Computed values

TlAgCd$_{2}$Se$_{4}$ (Cm) by r2SCAN meta-GGA => magnetic moment 0.00 μB per formula unit
Mg$_{2}$LaPrPt$_{2}$In$_{6}$ (Pmm2) by PBEsol+SOC (remark: another spin order may be lower) => magnetic moment 2.38 μB per formula unit